At the r²SCAN+rVV10 level, non-crystalline SiBN (atomic ratio Si:B:N = 59:5:36, ρ = 2.596 g/cm³) (remark: a learned potential made the glass) shows a hydrostatic pressure of -0.6 GPa.